| Formula | Space group | Case | Theory | Remark | Result |
|---|---|---|---|---|---|
| orthorhombic O3 W1 | Ima2 | - | DD-r2SCANH with spin-orbit coupling | - | excess of the least direct gap over the band gap by DD-r2SCANH 0.00 eV |
| orthorhombic Fe9 O16 Ti3 | Pnnm | - | r2SCAN+U | - | volume 11.1 Å³/atom |
| orthorhombic B4 Hf1 Sc1 | Pmma | spin-orbit: if heavy | the Boltzmann equation for a metal (on r2SCAN's electron-phonon coupling, with PBEsol's spin-orbit correction) | - | phonon-limited resistivity at 300 K in r2SCAN, with any correction for spin-orbit coupling 10.49 μΩ cm; phonon-limited resistivity at 300 K along the best direction 9.01 μΩ cm; ratio of the highest to the lowest resistivity by direction 1.30; mean free path of electrons at 300 K in r2SCAN, with any correction for spin-orbit coupling 17.0 nm; Drude lifetime of the electrons at 300 K in r2SCAN, with any correction for spin-orbit coupling 23.6 fs; resistivity at 300 K of a square wire 8 nm wide in r2SCAN, with any correction for spin-orbit coupling 20.9 μΩ cm |
| orthorhombic Cl2 Rb5 Te2 | Cmce | - | r2SCAN+rVV10 | - | nearest neighbours (Rb–Cl) 3.33 Å; nearest neighbours (Te–Te) 3.38 Å |
| a-Al0.65Ca0.19B0.16O1.3N0.07 | - | - | r2SCAN+rVV10 | a learned potential made the glass | harmonic heat capacity (500 K) 0.998 J/(g K); harmonic heat capacity (600 K) 1.05 J/(g K) |
| hexagonal Cu1 Ge1 La1 | P-6m2 | biaxially strained by +0.75% in the (0001) plane | vdW-DF3-opt1 | - | lowest optical phonon at the zone centre (negative if imaginary) 97.08 cm⁻¹ |
| tetragonal Al1 Ir5 Ti4 | P4/mmm | - | DFT-r2SCAN | - | interband ε2 (3 eV) 22; interband ε2 (5 eV) 14 |
| 4H-SiC | P63mc | As on Si's site next to vanadium (V, which isn't a vacancy) on Si's site | DFT-r2SCAN | - | binding energy (positive if they attract) (As_Si(+1) + V_Si(+1) → As_Si–V_Si(+2)) -0.45 eV; binding energy (positive if they attract) (As_Si(+1) + V_Si(0) → As_Si–V_Si(+1)) 0.05 eV; binding energy (positive if they attract) (As_Si(+1) + V_Si(-1) → As_Si–V_Si(0)) 0.48 eV |
| RhTaO4 | I41md | at 300 K | DFT-r2SCAN | - | lattice thermal conductivity within one 100 nm grain (a) 8.0 W/(m K); lattice thermal conductivity within one 100 nm grain (b) 8.0 W/(m K); lattice thermal conductivity within one 100 nm grain (c) 8.6 W/(m K) |
| monoclinic Cs2 Li2 Pu1 S4 | C2/m | - | r2SCAN+rVV10 | - | site moments (Pu) 4.04 μB |
| hexagonal YSi2(10-11) on cubic SnF3(111) | - | - | r2SCAN+rVV10 | this method failed a lab check: work of separation | work of separation 0.751 J/m² |
| tetragonal ordered Mg0.5Zn0.5Te | I-42d | - | r2SCAN+rVV10 and r2SCAN | - | largest longitudinal e 0.07 C/m²; largest longitudinal d 1.3 pC/N; largest shear d 2.7 pC/N; size of hydrostatic d 0.0 pC/N; largest longitudinal g 17.5 mV m/N; largest thickness coupling k2 0.1 % |
| tetragonal In5 Ir1 Y1 | P4/mmm | - | DFT-r2SCAN | - | electrons per atom (filled shells, In 5p) 2.0; band centre from the Fermi level (filled shells, In 5p) -3.54 eV |
| triclinic Ga4 O11 Y4 | P1 | - | DFT-r2SCAN | - | magnetic moment 0.00 μB/atom |
| a-Al2O3-GeO2-ZrO2 (molar ratio 60:32:8) | - | - | r2SCAN+rVV10 | a learned potential made the glass | harmonic heat capacity (100 K) 0.208 J/(g K); harmonic heat capacity (150 K) 0.353 J/(g K); harmonic heat capacity (200 K) 0.479 J/(g K); harmonic heat capacity (250 K) 0.582 J/(g K); harmonic heat capacity (300 K) 0.663 J/(g K); harmonic heat capacity (400 K) 0.775 J/(g K) |
| monoclinic O12 P2 S1 Ta1 Y1 | Cc | - | DFT-r2SCAN | signs depend on the cell's orientation | Pockels coefficient (r51) -0.56 pm/V; Pockels coefficient (r31) -0.29 pm/V; Pockels coefficient (r53) -0.25 pm/V; Pockels coefficient (r62) -0.01 pm/V |
| rhombohedral Ag4 Ge1 Sb3 Te8 | R-3m | - | r2SCAN+rVV10 | - | quadrupole coupling size (Sb) 16.2 MHz; highest NQR line (Sb) 4.86 MHz |
| Li2AuGa | F-43m | - | DFT-r2SCAN | - | interband ε2 (3 eV) 1.4; interband ε2 (5 eV) 9.8 |
| tetragonal Cr2 Mo1 N1 Pt1 | P4/mmm | - | DFT-r2SCAN | - | unscreened plasma energy of free electrons 4.69 eV; least unscreened plasma energy over polarisations 4.54 eV; lowest plasmon 12.28 eV; plasmonic quality −ε1/ε2 at 633 nm 0.06; sunlight absorbed by an opaque piece 41 %; daylight through a 10 nm film 22 % |
| Cu2In2TeS3 | C2 | Mg on Cu's site, in the growth that favours it most | r2SCAN with HSE06 band edges | - | formation energy with Fermi level at valence band top (charge +1) -0.19 eV; formation energy with Fermi level at valence band top (charge 0) 0.84 eV |
| orthorhombic Ge1 La5 Sn2 | Pbam | - | DFT-r2SCAN | - | states at the Fermi level per eV per atom of its element (La 5d) 0.65; states at the Fermi level per eV per atom of its element (La 4f) 0.055; states at the Fermi level per eV per atom of its element (Sn 5s) 0.005; states at the Fermi level per eV per atom of its element (Sn 5p) 0.12; states at the Fermi level per eV per atom of its element (Ge 4s) 0.019; states at the Fermi level per eV per atom of its element (Ge 4p) 0.12 |
| triclinic Cu8 Mg3 Y1 | P1 | neutral Mg vacancy (Vac(Mg)) (next to 12 Cu, 1 Mg and 3 Y), cell size N_atoms = 36 | DFT-r2SCAN | - | mean outward shift of the defect site's first shell of neighbours -0.008 Å; largest shift of a host atom 0.353 Å |
| Sb on InGaP2(001) | - | - | DFT-r2SCAN | - | interface energy 0.56 J/m² |
| RbAgSe | P4/nmm | - | DFT-PBEsol | - | volume 27.1 Å³/atom |
| Fe4CoB3 | I4/mcm | - | DFT-PBEsol | - | density 7.77 g/cm³; states at Fermi level 0.89 per eV per atom |
| triclinic Co3 Fe1 Pd1 | P-1 | P-1 ordering, 62% unlike pairs | EAM (force field) | - | shear modulus (Hill average) 46.03 GPa; Young's modulus (Hill average) 126.4 GPa; highest zone-centre vibration of the computed cell 280.2 cm⁻¹; energy relative to the Cm order 0.347 meV/atom; Poisson's ratio (Hill average) 0.373; longitudinal speed of sound in a polycrystal 4.939 km/s |
| tetragonal Ga1 Ni1 Pt2 | P4/mmm | - | DFT-PBEsol | - | density of states within about 0.2 eV of the Fermi level 0.932 states/eV per atom; mean Fermi velocity 2.741 10⁵ m/s; shear modulus (Hill average) 88.15 GPa; Young's modulus (Hill average) 234.7 GPa; elastic constant C11 330.2 GPa; elastic constant C12 193.5 GPa |
| cubic C4 Ta3 W1 | Pm-3m | - | DFT-PBEsol | - | density of states within about 0.2 eV of the Fermi level 0.345 states/eV per atom |
| orthorhombic Si4 V3 Zr2 | Pnma | - | DFT-r2SCAN | - | bulk modulus 176 GPa |
| monoclinic Cu1 Pd6 Te1(001) surface | C2/m | - | DFT-r2SCAN | - | work function 4.66 eV |
| hexagonal Ga3 Nb2 Zr3 | P6_3/mcm | - | DFT-r2SCAN | - | mean interband ε2 from 800 to 2500 nm 32 |
| orthorhombic Rh4 Si2 Y1 | Pnma | - | DFT-PBEsol | - | highest phonon energy 50 meV |